* tilasite (CaMg(AsO4)F): HSE net moment 0.00 μB/formula unit
* LaRhSb in Pnma: GGA-PBE M_tot per f.u. 0.00 μB
* Ge1 Mn1 Te4 Tl2 in I-42m, No. 121: HSE magnetic moment per formula unit 0.00 μB
* A15 V3Ga in Pm-3n, No. 223: SCAN (remark: other calculations of this phase find no net moment) total spin moment 1.66 μB/formula unit
* C8 Cr1 Ta4 W1 Zr2 in P-1, No. 2: OFR2 (remark: another spin order may be lower) total spin moment per formula unit 2.00 μB
* Al1 Ni1 Rh2 in Fm-3m, No. 225: HSE total magnetic moment 2.36 μB per formula unit
* Ba2 Ge1 P4 in I-42d, No. 122: r²SCAN magnetic moment per formula unit 0.00 μB
* As4 Ca3 Fe3 O16 in P21/c, No. 14: r²SCAN+U M_tot per f.u. 0.00 μB
* Gd(NO3)(OH)2 in P21: r²SCAN+D3 (remark: in its own antiferromagnetic order) magnetic moment 0.00 μB/formula unit
* L10 VIr in P4/mmm, No. 123: r²SCAN magnetic moment 0.00 μB per formula unit
* Ag2 K3 in C2/c, No. 15: r²SCAN+rVV10 magnetic moment 0.00 μB/formula unit
* Ac4 Fe1 O1 S6 in Cm, No. 8: r²SCAN magnetic moment per formula unit 0.00 μB